Al₃Zn₃Cu₃Ni₂Co (space group Cmm2, no. 35) by DFT-HSE06 => unit cell volume 297.3 Å³, number of atoms in the cell 24
γ′-GaNi₃ by DFT-PBEsol => unit cell volume 44.25 Å³, number of formula units Z 1
Gd2Zr2O7 (space group Fd-3m) by DFT-HSE06 => unit cell volume 1177 Å³, number of atoms in the cell 88
TlPdAs (space group C2/m, no. 12) by DFT-r2SCAN => unit cell volume 286.3 Å³, number of formula units Z 4